Computed values

1. Cr3Si-type Nb3Pt: r2SCAN unit cell volume 138.2 Å³, number of formula units Z 2, volume per atom 17.28 Å³
2. Ta2Au [C2/m]: r2SCAN unit-cell volume 213.2 Å³, number of atoms in the cell 12
3. hexagonal PtAu3 [P63/mmc, hexagonal]: r2SCAN cell volume (8 atoms) 135.5 Å³
4. L12 ScGa3 [Pm-3m, cubic]: SevenNet-l3i5 (machine-learned potential) cell volume 70.12 Å³, number of formula units Z 1
5. monoclinic C7H5As [Pc, monoclinic]: rVV10 conventional cell volume (Z = 2) 317.1 Å³
6. Al5In3Ga2As10 [Pm]: LAK conventional cell volume (20 atoms) 507.8 Å³, volume per atom 25.39 Å³
7. HfSnSi2O8 [Immm]: PBEsol unit-cell volume (Z = 2) 240.8 Å³
8. orthorhombic Ti3Ru [Cmcm, orthorhombic]: optB88-vdW unit-cell volume (Z = 4) 248.5 Å³
9. BiMoS3 [P21]: r2SCAN+rVV10 conventional cell volume (20 atoms) 453.8 Å³
10. trigonal Lu2O2(CN2) [P-3m1, trigonal]: PBE cell volume 93.94 Å³, number of atoms in the cell 7
11. tetragonal ordered CdTe0.25S0.75 [P-4m2, tetragonal]: r2SCAN cell volume 220.5 Å³, number of atoms in the cell 8
12. monoclinic Ba4Mg2Sb3As [Cm, monoclinic]: r2SCAN cell volume 745.8 Å³, number of atoms in the cell 20
13. Gd3Ga5O12 [Ia-3d]: HSEsol unit cell volume (Z = 8) 1850 Å³
14. tetragonal LiSr2CuO4 [P4/mmm, tetragonal]: N12 unit cell volume 103.4 Å³, number of formula units Z 1
15. 3R-AgScO2: MACE-MPA-0 (machine-learned potential) unit cell volume (hexagonal axes) 171.8 Å³, number of formula units Z 3, volume per atom 14.32 Å³
16. cubic AlB3N4 [P-43m, cubic]: PBE volume of the conventional unit cell (8 atoms) 56.59 Å³
17. rhombohedral PbB2ZrO6 [R-3, rhombohedral]: r2SCAN volume of the unit cell (hexagonal axes, 30 atoms) 372.7 Å³
18. LaCuAl5 [P4/mmm]: PBEsol volume of the conventional unit cell 131.8 Å³, number of formula units Z 1
19. monoclinic La3Pt4Ge6 [P21/m, monoclinic]: r2SCAN volume of the unit cell 528.6 Å³, number of formula units Z 2
20. tetragonal Sr8Mo8O23 [I4/mmm, tetragonal]: r2SCAN cell volume 1003 Å³, number of atoms in the cell 78
21. Ti2MoPd [P4/mmm]: EAM (force field) unit-cell volume (Z = 1) 66.61 Å³, volume per atom 16.65 Å³
22. tetragonal ordered Ba0.8Sr0.2O [I4/m, tetragonal]: r2SCANh unit-cell volume (20 atoms) 407.2 Å³, volume per atom 20.36 Å³
23. tetragonal Y2RuZn [P4/mmm, tetragonal]: MACE-MPA-0 (machine-learned potential) cell volume V 85.47 Å³, number of formula units Z 1
24. tetragonal Ti10CoSb5 [I422, tetragonal]: r2SCAN unit cell volume (32 atoms) 570.9 Å³
25. orthorhombic MgZn4Se4Te [Imm2, orthorhombic]: PBEsol conventional cell volume 483.4 Å³, number of atoms in the cell 20
26. AuAg3Sn4 [C2/m]: PBE unit cell volume 388.0 Å³, number of atoms in the cell 16
27. monoclinic Ca3Ag2Zn [P2/m, monoclinic]: r2SCAN+D3(BJ) unit cell volume 144.5 Å³, number of formula units Z 1
28. monoclinic Be(OH)2 (beryllium hydroxide) [C2, monoclinic]: r2SCAN+rVV10 conventional cell volume (Z = 2) 68.80 Å³
29. monoclinic ordered CdS0.125Se0.875 [Pm, monoclinic]: PET-OMAD-S+D3(BJ) (machine-learned potential) cell volume V (16 atoms) 429.3 Å³
30. tetragonal Ba2SiAs4 [I-42d, tetragonal]: r2SCAN+rVV10 volume of the conventional unit cell 800.5 Å³, number of formula units Z 4, volume per atom 28.59 Å³
31. tetragonal Ba3Hf2Ta2O12 [P-4m2, tetragonal]: r2SCAN unit cell volume (19 atoms) 274.0 Å³, volume per atom 14.42 Å³
32. rhombohedral Ga7P2As3Sb2 [R3m, rhombohedral]: PET-MAD-S 1.6 (machine-learned potential) cell volume V (hexagonal axes, Z = 3) 995.6 Å³, volume per atom 23.71 Å³